First-principles data

At the r²SCAN level, Eu2Ir2Br (space group P-6m2) shows a cell volume V (Z = 1) of 133.5 Å³.
According to MACE-MPA-0 (machine-learned potential), PbCu2O2 (space group #141) has a cell volume V (20 atoms) of 308.7 Å³.
According to r²SCAN, CuAl5 (space group #10) has a cell volume V (Z = 1) of 90.44 Å³.
According to r²SCAN, CuGe2P3 (space group #8) has a cell volume V (Z = 2) of 229.5 Å³.
At the PET-OMAD-S (machine-learned potential) level, w-aluminum nitride shows a cell volume V (4 atoms) of 41.86 Å³ and a volume per atom of 10.47 Å³.
According to r²SCAN, HfCoNiSi2 (space group I-4m2) has a cell volume V of 133.3 Å³ and a number of formula units Z of 2.
According to vdW-DF3-opt1, Sr4Bi2O (space group I4/mmm) has a cell volume V (14 atoms) of 428.3 Å³ and a volume per atom of 30.59 Å³.
According to HSE, Na2CdO2 (space group #5) has a cell volume V of 287.0 Å³ and a number of atoms in the cell of 20.